crystal  method  remark  valence offset (film less substrate) [eV]  conduction offset (film less substrate) [eV]
tetragonal CaHI (001)/orthorhombic SrHfO₃ (010) heterostructure  r2SCAN+rVV10 with HSE06 band edges  -  -0.57  -2.39
P-4m2 AlInAs2(112) [zincblende (110)] on I-42d ZnSnAs2(110), fit 2  r2SCAN+rVV10 with dielectric-dependent hybrid r2SCAN band edges  not checked against measurements  -0.34  0.63
Immm K2PtS2(001) on P21/m Bi2In4S9(100)  r2SCAN+rVV10 with HSE06 band edges  -  1.96  2.06
Pnma GdScO3(001) on F-43m ZnSe(110)  r2SCAN+rVV10 with HSE06 band edges  4f levels left out  -1.34  2.60
hexagonal BN (0001)/cubic ZrCoBi (110) heterostructure  r2SCAN+rVV10 with HSE06 band edges  -  -2.85  1.38
monoclinic NdCuS₂ (001)/tetragonal LuVO₄ (100) heterostructure  r2SCAN+rVV10 with HSE06 band edges  4f levels left out  3.30  0.95
orthorhombic CdP₂ (100)/orthorhombic GeF₂ (100) heterostructure  r2SCAN+rVV10 with HSE06 band edges  -  1.65  -1.38
tetragonal CsAuCl₃ (112)/cubic Gd₂O₃ (110) heterostructure  r2SCAN+rVV10 with HSE06 band edges  4f levels left out  0.200  -4.35